[SCAN] A15 Cr3Ge: volume of the unit cell (Z = 2) = 92.22 Å³
[HSE06] TiNb5Ge2 in Amm2: volume of the unit cell = 267.3 Å³, number of formula units Z = 2